## CdSiP2 (I-42d)
r2SCAN results
volume of the unit cell: 339.8 Å³
number of formula units Z: 4